Q: What does DFT (r2SCAN) give for Sr4As2HBr (R-3m)?
A: The conventional cell volume (hexagonal axes, 24 atoms) is 728.1 Å³.

Q: What does DFT (r2SCAN) give for Pd12PtZn3 (P4/mmm)?
A: The unit cell volume (Z = 1) is 233.9 Å³.

Task: estimate the WC result for Ca3Zn3Hg (Imm2).
Answer: unit cell volume 331.4 Å³, number of atoms in the cell 14 and volume per atom 23.67 Å³

Task: estimate the BEEF-vdW result for Sc6Ru3Ir2 (Immm).
Answer: unit cell volume 397.8 Å³ and number of atoms in the cell 22

Task: estimate the PET-OMat-S (machine-learned potential) result for MgCu2-type ZrFe2.
Answer: volume of the unit cell 347.5 Å³, number of atoms in the cell 24 and volume per atom 14.48 Å³

Task: estimate the DFT (r2SCAN) result for thorium oxide selenide (P4/nmm).
Answer: volume of the unit cell (Z = 2) 115.3 Å³

Q: What does r2SCAN+D4 give for columbite manganese(II) niobate?
A: The cell volume (36 atoms) is 417.6 Å³.

Task: estimate the DFT-LDA result for TaGe (Fdd2).
Answer: cell volume V (16 atoms) 274.9 Å³

Q: What does DFT (r2SCAN) give for ThPtGa (P-62m)?
A: The conventional cell volume (9 atoms) is 191.2 Å³.

Q: What does optB88-vdW give for half-Heusler ZrIrAs (F-43m)?
A: The unit cell volume is 235.2 Å³, the number of formula units Z is 4 and the volume per atom is 19.60 Å³.

Q: What does optB88-vdW give for GeSbTe3 (R-3)?
A: The cell volume (hexagonal axes, Z = 6) is 1000 Å³ and the volume per atom is 33.34 Å³.

Task: estimate the HSE06+D3(BJ) result for C12H16Cl4N2O6Pt (P-1).
Answer: unit cell volume 459.2 Å³ and number of formula units Z 1

Q: What does DFT (r2SCAN) give for Pb4Si7C (Pm)?
A: The unit cell volume is 283.4 Å³ and the number of formula units Z is 1.

Task: estimate the rVV10 result for C12H4F4Cl2Se2 (P-1).
Answer: cell volume 318.0 Å³ and number of formula units Z 1

Task: estimate the DFT (r2SCAN) result for Ba2HgZnN2 (I4/mmm).
Answer: unit-cell volume 247.7 Å³, number of formula units Z 2 and volume per atom 20.64 Å³

Q: What does DFT (r2SCAN) give for BeZn3Te4 (I-42m)?
A: The unit cell volume (16 atoms) is 431.4 Å³.

Q: What does DFT (r2SCAN) give for Ca2YCu4Ge4 (Immm)?
A: The volume of the conventional unit cell (Z = 2) is 391.2 Å³.

Task: estimate the PET-OMat-S (machine-learned potential) result for zinc-blende SnC (F-43m).
Answer: conventional cell volume 131.2 Å³ and number of formula units Z 4

Q: What does DFT (r2SCAN) give for RuV2O6 (P42/mnm)?
A: The conventional cell volume (18 atoms) is 179.1 Å³.

Task: estimate the PET-OMat-S (machine-learned potential) result for Sc4PbAsTe2 (P2/m).
Answer: cell volume V 197.9 Å³ and number of atoms in the cell 8

Task: estimate the MS1 result for NiCu6Ge (P-6m2).
Answer: conventional cell volume 92.22 Å³ and number of formula units Z 1

Q: What does DFT (PBEsol) give for Al2SiO5 (C2/c)?
A: The cell volume V is 272.2 Å³ and the number of formula units Z is 4.

Task: estimate the DFT (PBEsol) result for LuKTe2 (I4/mcm).
Answer: unit-cell volume (16 atoms) 554.0 Å³

Task: estimate the SevenNet-l3i5 (machine-learned potential) result for ordered PbS0.5Se0.5 (P4/mmm).
Answer: unit-cell volume 114.3 Å³ and number of atoms in the cell 4